DFT-r2SCAN run on monoclinic yttrium calcium oxyborate (space group Cm, No. 8) finished: axial strain εa (%) at a volume strain of 1% = 0.31, Δb/b (%) per 1% ΔV/V = 0.33, percent change in lattice parameter c per 1% change in volume = 0.37
HSE06 + spin-orbit coupling run on Zr2TiNi4Sb4 (space group I-42m), electrons finished: peak relaxation-time-normalized power factor at 600 K with S at least 100 μV K⁻¹ in absolute value = 34 ×10¹⁰ W/(m K² s)
r2SCAN+rVV10 run on trigonal Nb3SBr6Cl (space group P3m1, No. 156) finished: Cl 3p electron count per atom (filled states) = 5.4, occupied Cl 3p band center relative to the valence band maximum = -4.03 eV
r2SCAN+D3(BJ) run on γ-indium monoselenide, isolated sheet, 1 layer finished: cleavage energy = 0.3 J m-2
DFT-r2SCAN run on trigonal Sn5Ti4O18 (space group P321, No. 150) finished: magnetization M = 0.0 μB per atom
DFT-HSE06 run on monoclinic TiNa3Cl7 (space group Cm, No. 8) finished: calculated smallest valence-to-conduction band separation at the same k-point = 2.65 eV, calculated band gap with SOC = 2.64 eV
DFT-r2SCAN run on tetragonal Rh4Mg3Si (space group I4/mmm, No. 139) finished: elastic stiffness C11 = 281 GPa, elastic stiffness C12 = 106 GPa, elastic stiffness C13 = 98.9 GPa, elastic stiffness C33 = 249 GPa, elastic stiffness C44 = 82.4 GPa, elastic stiffness C66 = 91.3 GPa
r2SCAN+rVV10 run on BaSr2As4 (space group Fdd2) finished: root-mean-square displacement of Ba along one axis at 298 K = 0.105 angstrom, root-mean-square displacement of Sr along one axis at 298 K = 0.109 angstrom, root-mean-square displacement of As along one axis at 298 K = 0.107 angstrom